Calculated properties

When the barium magnesium gold silicide BaMgAuSi2 (space group I-4m2, #119) is calculated with LDA, the ΔE_f is -0.53 eV per atom.

When a Ni atom occupying a Ga lattice site (NiGa) in AgGaTeSe (space group Cc, #9) is calculated with HSE06, the (0/-1) level relative to the valence band maximum is 0.10 eV and the (0/-1) level's depth below the conduction band minimum is 1.20 eV.